Computed values

Compound & Symmetry & Theory & log-log slope of magnetic moment versus volume & K [GPa] \\
\hline
GdCd$_{2}$ & P6/mmm & r²SCAN & 0.07 & 54.6 \\